{"formula": "Zr2ZnIn", "sg": "I4/mmm", "xc": "DFT-r2SCAN", "density of states within about 0.2 eV of the Fermi level [states/eV per atom]": 0.714, "mean Fermi velocity [10⁵ m/s]": 4.200, "Drude plasma energy (mean over directions) [eV]": 4.192, "Drude plasma energy (in the basal plane) [eV]": 4.662, "Drude plasma energy (along c) [eV]": 3.040, "resistivity times mean free path, ρλ (mean over directions) [10⁻¹⁶ Ω m²]": 12.89}
{"formula": "cubic zinc nitride (Zn3N2)", "sg": "Ia-3, No. 206", "case": "free carriers (electrons)", "xc": "HSE06 + spin-orbit coupling", "Seebeck coefficient at 300 K (doping 1e+18 per cm³) [μV/K]": -201, "Seebeck coefficient at 300 K (doping 1e+19 per cm³) [μV/K]": -66}
{"formula": "orthorhombic Cs2CdPb", "sg": "Cmcm, No. 63", "xc": "optB88-vdW", "formation energy [eV/atom]": -0.35}
{"formula": "defect chalcopyrite zinc thiogallate", "case": "S-on-Ga antisite (S(Ga)), on the 2c site with fractional coordinates (0, 0.5, 0.25)", "xc": "r²SCAN with HSE06 band edges", "remark": "further charges may be stable", "transition level above valence band (+3/+2) [eV]": 0.04, "transition level below conduction band (+3/+2) [eV]": 3.50, "transition level above valence band (+2/+1) [eV]": 0.17, "transition level below conduction band (+2/+1) [eV]": 3.37, "transition level above valence band (0/-1) [eV]": 1.82, "transition level below conduction band (0/-1) [eV]": 1.72}
{"formula": "monoclinic Sr4SnO5", "sg": "Cm, No. 8", "xc": "DFT-r2SCAN", "density [g/cm³]": 5.29, "energy above competing phases [meV/atom]": 52, "cohesive energy [eV/atom]": 5.12}
{"formula": "LuRh2 Laves phase (100)", "case": "a half layer of Rh termination above Lu", "xc": "DFT-r2SCAN", "tensile surface stress averaged over directions [N/m]": 2.0}
{"formula": "monoclinic Sn5GeSi3C", "sg": "Cm, No. 8", "case": "under an applied pressure of 1.5 GPa", "xc": "DFT-r2SCAN", "longest distance from C to its first shell of neighbours [Å]": 2.349, "change in volume [%]": -2.105}
{"formula": "tetragonal Sc5Ag4Al", "sg": "P4/mmm, No. 123", "xc": "DFT-r2SCAN", "elastic constant (C11) [GPa]": 115, "elastic constant (C12) [GPa]": 71.0, "elastic constant (C13) [GPa]": 76.0, "elastic constant (C33) [GPa]": 113, "elastic constant (C44) [GPa]": 54.9, "elastic constant (C66) [GPa]": 53.8}
{"formula": "Ti4C3Sb", "sg": "P63/mmc", "case": "121Sb Mössbauer spectrum", "xc": "DFT-r2SCAN", "isomer shift against InSb (Sb) [mm/s]": -0.10, "quadrupole coupling (Sb) [mm/s]": 11.85, "field gradient Vzz (Sb) [×10²¹ V/m²]": -27.0, "field gradient's asymmetry (Sb)": 0.00}
{"formula": "orthorhombic PtSbTe", "sg": "Pbca, No. 61", "xc": "r²SCAN+rVV10", "volume [Å³/atom]": 24.2}
{"formula": "orthorhombic ordered In0.75Al0.25P0.75Sb0.25", "sg": "Pmm2, No. 25", "case": "under biaxial strain of +3% in the (100) plane", "xc": "vdW-DF2", "volume [Å³/atom]": 30.6}
{"formula": "CsK2BSe3", "sg": "Pmmn", "xc": "r²SCAN + spin-orbit coupling", "valence spin splitting [meV]": 0.00, "valence spin splitting coefficient α [eV Å]": 0.00, "conduction spin splitting [meV]": 0.00, "conduction spin splitting coefficient α [eV Å]": 0.00}
{"formula": "tetragonal CdBeS2", "sg": "I-42d, No. 122", "xc": "r²SCAN+rVV10", "density [g/cm³]": 4.09, "energy above competing phases [meV/atom]": 29, "cohesive energy [eV/atom]": 3.82}
{"formula": "monoclinic ZnGeAsP", "sg": "Cc, No. 9", "case": "C substitutional on As (C(As))", "xc": "r²SCAN with HSE06 band edges", "transition level above valence band (0/-1) [eV]": 0.03, "transition level below conduction band (0/-1) [eV]": 1.58}
{"formula": "monoclinic K2YSbSe4", "sg": "P2/m, No. 10", "xc": "r²SCAN+rVV10", "hole mass (along a) [m_e]": 0.39, "hole mass (along b) [m_e]": 1.8, "hole mass (normal to the ab plane) [m_e]": 17}
{"formula": "AgNi(SO4)2", "sg": "P-1", "case": "(001) surface, ending in half a plane of Ag over O, from the bulk band edges", "xc": "DFT-r2SCAN", "surface electron affinity [eV]": 6.31}